Crystal  Space group  System  Theory  Remark  Result
tetragonal Be2TeSe  P-4m2  p-type transport  r²SCAN with spin–orbit coupling  -  highest power factor normalised by the relaxation time at room temperature 5.6 ×10¹⁰ W/(m K² s); highest power factor normalised by the relaxation time at 600 K 20 ×10¹⁰ W/(m K² s); highest power factor normalised by the relaxation time at 900 K 44 ×10¹⁰ W/(m K² s)
orthorhombic Ba5Sb4  Cmce  p-type transport  HSE06 with spin–orbit coupling  -  highest power factor normalised by the relaxation time at room temperature 4.9 ×10¹⁰ W/(m K² s); highest power factor normalised by the relaxation time at 600 K 9.5 ×10¹⁰ W/(m K² s); highest power factor normalised by the relaxation time at 900 K 12 ×10¹⁰ W/(m K² s)
triclinic ZnTaO3  P-1  electrons as charge carriers  HSE06 with spin–orbit coupling  -  max. power factor/τ (Seebeck magnitude ≥ 100 μV/K, T = 300 K) 9.3 ×10¹⁰ W/(m K² s)
monoclinic Ge4SeS3  Pm  electrons as charge carriers  HSE06 with spin–orbit coupling  -  max. power factor/τ (Seebeck magnitude ≥ 100 μV/K, T = 600 K) 19 ×10¹⁰ W/(m K² s)
orthorhombic BaAg2SnSe4  I222  electrons as charge carriers  r²SCAN with spin–orbit coupling  The undoped crystal's own electrons and holes change the coefficient by 10 μV/K or more up to 10¹⁸ per cm³ at 600 K and up to 10¹⁹ at 900 K, and the second set's often at heavier doping and lower temperature too. Those values hang on the gap, and on giving electrons and holes the same relaxation time. r2SCAN usually makes a gap too narrow. HSE06 gives these bands a gap of 0.88 eV  highest power factor normalised by the relaxation time at room temperature 8.0 ×10¹⁰ W/(m K² s); highest power factor normalised by the relaxation time at 600 K 14 ×10¹⁰ W/(m K² s); highest power factor normalised by the relaxation time at 900 K 20 ×10¹⁰ W/(m K² s)
tetragonal Ca11Si4O18S  I4/mmm  electrons as charge carriers  HSE06 with spin–orbit coupling  -  highest power factor normalised by the relaxation time at room temperature 2.8 ×10¹⁰ W/(m K² s); highest power factor normalised by the relaxation time at 600 K 7.6 ×10¹⁰ W/(m K² s); highest power factor normalised by the relaxation time at 900 K 14 ×10¹⁰ W/(m K² s)
monoclinic Ba3WO6 (tribarium tungstate)  C2/m  electrons as charge carriers  HSE06 with spin–orbit coupling  -  max. power factor/τ (Seebeck magnitude ≥ 100 μV/K, T = 300 K) 5.0 ×10¹⁰ W/(m K² s)
orthorhombic Cs2SnAs2  Ibam  p-type transport  HSE06 with spin–orbit coupling  -  max. power factor/τ (Seebeck magnitude ≥ 100 μV/K, T = 300 K) 4.1 ×10¹⁰ W/(m K² s)
trigonal CaZnO2  P3121  electrons as charge carriers  HSE06 with spin–orbit coupling  -  highest power factor normalised by the relaxation time at room temperature 2.6 ×10¹⁰ W/(m K² s); highest power factor normalised by the relaxation time at 600 K 7.3 ×10¹⁰ W/(m K² s); highest power factor normalised by the relaxation time at 900 K 13 ×10¹⁰ W/(m K² s)
hexagonal Li2CuAs  P63/mmc  p-type transport  r²SCAN with spin–orbit coupling  The undoped crystal's own electrons and holes change the coefficient by 10 μV/K or more up to 10²¹ per cm³ at 300 K, up to 10²¹ at 600 K and up to 10²¹ at 900 K, and the second set's often at heavier doping and lower temperature too. Those values hang on the overlap, and on giving electrons and holes the same relaxation time. r2SCAN can close a real gap. HSE06 gives these bands no gap  highest power factor normalised by the relaxation time at room temperature 4.8 ×10¹⁰ W/(m K² s); highest power factor normalised by the relaxation time at 600 K 12 ×10¹⁰ W/(m K² s); highest power factor normalised by the relaxation time at 900 K 20 ×10¹⁰ W/(m K² s)
rhombohedral Li6TeO6 (lithium orthotellurate)  R-3  electrons as charge carriers  r²SCAN with spin–orbit coupling  -  highest power factor normalised by the relaxation time at room temperature 3.2 ×10¹⁰ W/(m K² s); highest power factor normalised by the relaxation time at 600 K 8.7 ×10¹⁰ W/(m K² s); highest power factor normalised by the relaxation time at 900 K 16 ×10¹⁰ W/(m K² s)
monoclinic LiHSO4 (lithium bisulfate)  P21/c  p-type transport  r²SCAN with spin–orbit coupling  The holes are so heavy that they may hop rather than move in bands, which the calculation assumes  highest power factor normalised by the relaxation time at room temperature 12 ×10¹⁰ W/(m K² s); highest power factor normalised by the relaxation time at 600 K 13 ×10¹⁰ W/(m K² s); highest power factor normalised by the relaxation time at 900 K 12 ×10¹⁰ W/(m K² s)
K2ZnBr4  P21/m  electrons  HSE06 with spin–orbit coupling  -  highest power factor normalised by the relaxation time at room temperature 2.5 ×10¹⁰ W/(m K² s); highest power factor normalised by the relaxation time at 600 K 6.9 ×10¹⁰ W/(m K² s); highest power factor normalised by the relaxation time at 900 K 12 ×10¹⁰ W/(m K² s)
rhombohedral Ba4Ta2WO12  R3m  electrons as charge carriers  HSE06 with spin–orbit coupling  -  highest power factor normalised by the relaxation time at room temperature 4.9 ×10¹⁰ W/(m K² s); highest power factor normalised by the relaxation time at 600 K 12 ×10¹⁰ W/(m K² s); highest power factor normalised by the relaxation time at 900 K 22 ×10¹⁰ W/(m K² s)
BeP2  C2/c  electrons  HSE06 with spin–orbit coupling  -  highest power factor normalised by the relaxation time at room temperature 14 ×10¹⁰ W/(m K² s); highest power factor normalised by the relaxation time at 600 K 39 ×10¹⁰ W/(m K² s); highest power factor normalised by the relaxation time at 900 K 66 ×10¹⁰ W/(m K² s)
stannite Cu2HgSnS4  -  electrons as charge carriers  r²SCAN with spin–orbit coupling  The undoped crystal's own electrons and holes change the coefficient by 10 μV/K or more up to 10¹⁸ per cm³ at 300 K, up to 10¹⁹ at 600 K and up to 10¹⁹ at 900 K, and the second set's often at heavier doping and lower temperature too. Those values hang on the gap, and on giving electrons and holes the same relaxation time. r2SCAN usually makes a gap too narrow. HSE06 gives these bands a gap of 0.70 eV  highest power factor normalised by the relaxation time at room temperature 0.84 ×10¹⁰ W/(m K² s); highest power factor normalised by the relaxation time at 600 K 4.7 ×10¹⁰ W/(m K² s); highest power factor normalised by the relaxation time at 900 K 12 ×10¹⁰ W/(m K² s)
Na6(SO4)2ClF  Fm-3m  electrons  HSE06 with spin–orbit coupling  -  highest power factor normalised by the relaxation time at room temperature 3.1 ×10¹⁰ W/(m K² s); highest power factor normalised by the relaxation time at 600 K 8.6 ×10¹⁰ W/(m K² s); highest power factor normalised by the relaxation time at 900 K 15 ×10¹⁰ W/(m K² s)
Cu3PSe2S2  Pmn21  electrons  HSE06 with spin–orbit coupling  -  highest power factor normalised by the relaxation time at room temperature 17 ×10¹⁰ W/(m K² s); highest power factor normalised by the relaxation time at 600 K 36 ×10¹⁰ W/(m K² s); highest power factor normalised by the relaxation time at 900 K 48 ×10¹⁰ W/(m K² s)
alpha-lithium alanate  -  p-type transport  HSE06 with spin–orbit coupling  -  highest power factor normalised by the relaxation time at room temperature 9.4 ×10¹⁰ W/(m K² s); highest power factor normalised by the relaxation time at 600 K 23 ×10¹⁰ W/(m K² s); highest power factor normalised by the relaxation time at 900 K 34 ×10¹⁰ W/(m K² s)
orthorhombic Hg2CdSe2S  Cmc21  electrons as charge carriers  r²SCAN with spin–orbit coupling  The undoped crystal's own electrons and holes change the coefficient by 10 μV/K or more up to 10¹⁸ per cm³ at 600 K and up to 10¹⁹ at 900 K, and the second set's often at heavier doping and lower temperature too. Those values hang on the gap, and on giving electrons and holes the same relaxation time. r2SCAN usually makes a gap too narrow. HSE06 gives these bands a gap of 0.54 eV  highest power factor normalised by the relaxation time at room temperature 0.51 ×10¹⁰ W/(m K² s); highest power factor normalised by the relaxation time at 600 K 1.9 ×10¹⁰ W/(m K² s); highest power factor normalised by the relaxation time at 900 K 3.9 ×10¹⁰ W/(m K² s)
Bi3W2SbO12  P1  electrons  HSE06 with spin–orbit coupling  -  highest power factor normalised by the relaxation time at room temperature 6.1 ×10¹⁰ W/(m K² s); highest power factor normalised by the relaxation time at 600 K 13 ×10¹⁰ W/(m K² s); highest power factor normalised by the relaxation time at 900 K 21 ×10¹⁰ W/(m K² s)
monoclinic Mg(H2PO4)2·2H2O  P21/c  electrons as charge carriers  HSE06 with spin–orbit coupling  -  highest power factor normalised by the relaxation time at room temperature 3.0 ×10¹⁰ W/(m K² s); highest power factor normalised by the relaxation time at 600 K 8.2 ×10¹⁰ W/(m K² s); highest power factor normalised by the relaxation time at 900 K 15 ×10¹⁰ W/(m K² s)
monoclinic KZn(BH4)Cl2  P21/m  p-type transport  r²SCAN with spin–orbit coupling  The holes are so heavy that they may hop rather than move in bands, which the calculation assumes  highest power factor normalised by the relaxation time at room temperature 9.2 ×10¹⁰ W/(m K² s); highest power factor normalised by the relaxation time at 600 K 12 ×10¹⁰ W/(m K² s); highest power factor normalised by the relaxation time at 900 K 13 ×10¹⁰ W/(m K² s)
orthorhombic BaLaAgSeS2  Cmcm  p-type transport  r²SCAN with spin–orbit coupling  -  max. power factor/τ (Seebeck magnitude ≥ 100 μV/K, T = 300 K) 7.2 ×10¹⁰ W/(m K² s)
hexagonal In2TeSe  P-6m2  electrons as charge carriers  r²SCAN with spin–orbit coupling  The undoped crystal's own electrons and holes change the coefficient by 10 μV/K or more up to 10¹⁸ per cm³ at 600 K and up to 10¹⁹ at 900 K, and the second set's often at heavier doping and lower temperature too. Those values hang on the gap, and on giving electrons and holes the same relaxation time. r2SCAN usually makes a gap too narrow. HSE06 gives these bands a gap of 0.59 eV  highest power factor normalised by the relaxation time at room temperature 1.2 ×10¹⁰ W/(m K² s); highest power factor normalised by the relaxation time at 600 K 3.1 ×10¹⁰ W/(m K² s); highest power factor normalised by the relaxation time at 900 K 6.5 ×10¹⁰ W/(m K² s)
BaSr2GaO4F  I4/mcm  holes  HSE06 with spin–orbit coupling  -  highest power factor normalised by the relaxation time at room temperature 15 ×10¹⁰ W/(m K² s); highest power factor normalised by the relaxation time at 600 K 21 ×10¹⁰ W/(m K² s); highest power factor normalised by the relaxation time at 900 K 22 ×10¹⁰ W/(m K² s)
trigonal LaAlWO6  P312  electrons as charge carriers  r²SCAN with spin–orbit coupling  -  highest power factor normalised by the relaxation time at room temperature 4.6 ×10¹⁰ W/(m K² s); highest power factor normalised by the relaxation time at 600 K 11 ×10¹⁰ W/(m K² s); highest power factor normalised by the relaxation time at 900 K 15 ×10¹⁰ W/(m K² s)
triclinic Sr2BiV3O11  P-1  electrons as charge carriers  HSE06 with spin–orbit coupling  The electrons are so heavy that they may hop rather than move in bands, which the calculation assumes  highest power factor normalised by the relaxation time at room temperature 9.9 ×10¹⁰ W/(m K² s); highest power factor normalised by the relaxation time at 600 K 13 ×10¹⁰ W/(m K² s); highest power factor normalised by the relaxation time at 900 K 12 ×10¹⁰ W/(m K² s)
CaCd2Sb2  P-3m1  holes  HSE06 with spin–orbit coupling  -  highest power factor normalised by the relaxation time at room temperature 5.0 ×10¹⁰ W/(m K² s); highest power factor normalised by the relaxation time at 600 K 13 ×10¹⁰ W/(m K² s); highest power factor normalised by the relaxation time at 900 K 23 ×10¹⁰ W/(m K² s)
trigonal potassium germanium fluoride  -  p-type transport  HSE06 with spin–orbit coupling  The holes are so heavy that they may hop rather than move in bands, which the calculation assumes  highest power factor normalised by the relaxation time at room temperature 16 ×10¹⁰ W/(m K² s); highest power factor normalised by the relaxation time at 600 K 16 ×10¹⁰ W/(m K² s); highest power factor normalised by the relaxation time at 900 K 15 ×10¹⁰ W/(m K² s)
rhombohedral RbPrS2  R-3m  electrons as charge carriers  DFT-HSE06  -  highest power factor normalised by the relaxation time at room temperature 12 ×10¹⁰ W/(m K² s); highest power factor normalised by the relaxation time at 600 K 32 ×10¹⁰ W/(m K² s); highest power factor normalised by the relaxation time at 900 K 58 ×10¹⁰ W/(m K² s)
Li2SrSiO4  P3121  electrons  r²SCAN with spin–orbit coupling  -  highest power factor normalised by the relaxation time at room temperature 3.4 ×10¹⁰ W/(m K² s); highest power factor normalised by the relaxation time at 600 K 9.4 ×10¹⁰ W/(m K² s); highest power factor normalised by the relaxation time at 900 K 16 ×10¹⁰ W/(m K² s)